| crystal | symmetry | functional | result |
|---|---|---|---|
| Cs2HgSe2 | Pbam | rVV10 | cell volume (10 atoms) 407.2 Å³; volume per atom 40.72 Å³ |
| Fe3Nb2Zn | R-3m | r²SCAN | unit cell volume (hexagonal axes) 248.2 Å³; number of atoms in the cell 18; volume per atom 13.79 Å³ |